r2SCAN, with independent particles predicts that N1 V8 [P42/mnm] has a thin-film extinction coefficient (k) at λ = 193 nm of 2.39, an optical constant n of the film at a wavelength of 193 nm of 1.05 and a film thickness required to reach an optical density of 3 at 193 nm of 47 nm.
r2SCAN+SOC predicts that Cs2AgCaBr5 [Cmc21] has a VB spin splitting of 0.00 meV, a valence-band spin-splitting coefficient α of 0.07 eV Å and a SOC-induced conduction-band spin splitting of 0.00 meV.
HSE gives β-NaFeO2-type cadmium germanium nitride a calculated bandgap of 2.24 eV.
GGA-PBEsol predicts that MgCdZnO3 [P3m1] has an incompressibility of 119 GPa.
r2SCAN and r2SCAN+rVV10 gives Be4 Cd1 Te5 [I-4m2] (remark: signs depend on the cell's orientation) a 51 component of the linear electro-optic tensor r of 1.33 pm/V and a 13 component of the linear electro-optic tensor r of 0.53 pm/V.
GGA-PBEsol predicts that Ba1 Ir1 O6 Pt1 [P312] (remark: doubtful) has a V/N of 15.0 Å^3/atom.
r2SCAN+U predicts that La1 Mn1 O4 [P21/c] (for T = 300 K) has a frequency at which the normalised accumulated lattice thermal conductivity reaches 50% of 52 cm⁻¹ and a frequency at which the normalised accumulated lattice thermal conductivity reaches 90% of 185 cm⁻¹.
r²SCAN gives LiCa2SiN3 [P21/c] (at 600 K) a phonon thermal conductivity along the a axis of 1.8 W m⁻¹ K⁻¹, a phonon thermal conductivity along b of 2.0 W m⁻¹ K⁻¹ and a κph ∥ c of 2.6 W m⁻¹ K⁻¹.
DFT-LDA gives Hf2 S2 Se4 Zr1 [C2] a calculated minimum direct band gap of 1.114 eV.
PBEsol+D3(BJ) predicts that Hg2 Mg2 S2 Se1 Te1 [Cm] has an electron effective mass of 0.10 mₑ.
r²SCAN predicts that IrPdSb4 [P21/c] has an optical reflectivity R at 450 nm of 54 %, an optical reflectivity R at 550 nm of 57 %, an optical reflectivity R at 633 nm of 56 % and an optical reflectivity R at 650 nm of 55 %.
r2SCAN+rVV10 gives a Pd2B(101)/BaCu2O2(100) junction a shortest interatomic distance across the interface of 1.99 Å and a potential step due to the interface dipole of 1.75 eV.
SG4 gives As4 Hg2 Si1 Sn1 [I-4] ((001) in-plane biaxial strain of +1%) a minimum optical phonon frequency ω_min at the Γ point (imaginary modes negative) of 19.53 cm⁻¹.
GGA-PBEsol predicts that Cl1 F2 Na1 [C2/m] has a static dielectric constant of 7.3.
r²SCAN predicts that Mo1 N3 Na3 [Cc] has a V/N of 15.0 Å^3/atom.
r²SCAN gives Ga2 Mg1 Ti1 [P4/mmm] a V/N of 16.2 Å^3/atom.
r²SCAN gives Lu5 O12 Ru2 [C2/m] a 44 component of the elastic stiffness tensor in Voigt notation of 66.4 GPa, a 55 component of the elastic stiffness tensor in Voigt notation of 85.5 GPa, a 66 component of the elastic stiffness tensor in Voigt notation of 65.9 GPa, a 15 component of the elastic stiffness tensor in Voigt notation of 7.3 GPa, a 25 component of the elastic stiffness tensor in Voigt notation of 1.4 GPa and a 35 component of the elastic stiffness tensor in Voigt notation of -12.6 GPa.
r2SCAN+SOC gives holes in wurtzite AlP [P63mc] a maximum power factor divided by relaxation time at 300 K with a Seebeck coefficient magnitude of at least 100 μV/K of 8.4 ×10¹⁰ W/(m K² s).
DFT-LDA gives Ca2 Lu2 O5 [P4/mmm] a calculated bandgap of 1.64 eV.
r²SCAN predicts that Sc2TiO5 [Cmc21] (at 600 K) has a frequency at which the normalised accumulated lattice thermal conductivity reaches 50% of 79 cm⁻¹ and a frequency at which the normalised accumulated lattice thermal conductivity reaches 90% of 293 cm⁻¹.
r2SCAN+rVV10 gives Ba2AlGeP [P21/m] an electron density-of-states effective mass of 1.6 mₑ, an effective density of states in the conduction band at 300 K of 5.2e+19 cm⁻³, an energy distance from the lowest conduction band to the next of 0.00 eV, a hole effective mass of 0.29 mₑ, a hole DOS mass mdh of 0.73 mₑ and a valence-band effective DOS at 300 K of 1.6e+19 cm⁻³.
r²SCAN gives Fe3 Ga4 [C2/m] (for T = 600 K) a median MFP of heat-carrying phonons of 10 nm, a median heat-carrier speed of 2.5 km/s and a κ-weighted median phonon relaxation time of 3.5 ps.
r²SCAN predicts that F6 Ga1 In1 Sr1 [P312] has a V/N of 18.2 Å^3/atom.
r²SCAN predicts that Ag5 In1 Mg7 [Imm2] has a nearest-neighbour bond length d(Mg–Ag) of 2.71 Å and a nearest-neighbour bond length d(Mg–In) of 3.02 Å.
r²SCAN predicts that O4 Sn1 Zr1 [C2/c] (for T = 300 K) has a frequency at 50% cumulative lattice thermal conductivity for 100 nm grains of 101 cm⁻¹ and a frequency at 90% cumulative lattice thermal conductivity for 100 nm grains of 331 cm⁻¹.
r2SCAN+rVV10 with HSE06 band edges predicts that a vacancy on the magnesium sublattice (V_Mg) in Mg4 Se3 Te1 [R3m] (at (0, 0, 0) on Wyckoff site 3a, growth optimized to form this defect) (remark: further charges may be stable) has a defect formation energy E^f for a mid-gap Fermi level of 0.98 eV.
r²SCAN predicts that Sc2TeS2 [Immm] has a modulus of rigidity (G) of 33 GPa and a Young modulus of 83 GPa.
r²SCAN predicts that the (10-11) surface of Zr2Al4C5 [R-3m] (ending in C over Zr and Al) has a work function of 5.01 eV.
r2SCAN+rVV10 with HSE06 band edges predicts that the HfGeTe4(010)/cubic GaN(110) interface has a valence-band offset (HfGeTe4 minus GaN) of 1.80 eV and a conduction-band offset (HfGeTe4 minus GaN) of -0.55 eV.
HSE predicts that LaTiAs [P4/nmm] has a minimum optical phonon frequency ω_min at the Γ point (imaginary modes negative) of 88.69 cm⁻¹.
HSE06+SOC predicts that holes in Na2 O6 Si2 Zn1 [Fdd2] (remark: The holes are so heavy that they may hop rather than move in bands, which the calculation assumes) has an absolute Seebeck coefficient S(T = 900 K) at doping level N = 1e+18 cm⁻³ of 893 μV/K, an absolute Seebeck coefficient S(T = 900 K) at doping level N = 1e+19 cm⁻³ of 695 μV/K, an absolute Seebeck coefficient S(T = 900 K) at doping level N = 1e+20 cm⁻³ of 496 μV/K and an absolute Seebeck coefficient S(T = 900 K) at doping level N = 1e+21 cm⁻³ of 297 μV/K.
r²SCAN predicts that the (11-2) surface of Ni7PdSi8 [P-1] (no spin) has a surface formation energy of 1.74 J/m2.